Simulation summary

r²SCAN predicts that ScTcC2 (space group R-3m) has a formation energy of -0.25 eV/atom.
r²SCAN gives O$_{2}$Zr (space group P4/n) a formation energy of -3.69 eV/atom. In experiments on O2Zr (phase not stated), the formation enthalpy is -260 kcal/mol, or -3.76 eV/atom.
r2SCAN+rVV10 predicts that F$_{4}$NaO$_{2}$Re (space group P-42$_{1}$m) has a formation energy of -2.43 eV/atom.
r²SCAN gives B$_{6}$Tl (space group Pm-3m) a formation energy of 0.25 eV/atom.
HSEsol gives CsS$_{4}$SiY (space group P2$_{1}$2$_{1}$2$_{1}$) a formation energy of -1.64 eV/atom.
GGA-PBEsol predicts that wurtzite CdSe (space group P6$_{3}$mc) has a formation energy of -0.56 eV/atom. Measurements on CdSe (P63mc) find a formation enthalpy of -145.62 kJ/mol.
r2SCAN+U gives AuF$_{6}$Fe (space group P-1) a formation energy of -1.82 eV/atom.
r²SCAN gives Ga$_{6}$H$_{3}$P$_{7}$ (space group R3) a formation energy of -0.36 eV/atom.
LDA gives rhombohedral rubidium lanthanum sulfide (RbLaS2) (space group R-3m) a formation energy of -2.01 eV/atom.
GGA-PBEsol predicts that CuS (space group P-6m2) has a formation energy of -0.23 eV/atom. As measured, CuS (P63/mmc) has a formation enthalpy of -53.1 kJ/mol, or -0.275 eV/atom (298 K).
r²SCAN predicts that tetragonal praseodymium rhodium silicide (PrRh2Si2) (space group I4/mmm) has a formation energy of -1.14 eV/atom.
r2SCAN+U predicts that Fe$_{6}$O(PO$_{4}$)$_{4}$(OH)$_{2}$·H$_{2}$O (space group C2) has a formation energy of -1.96 eV/atom.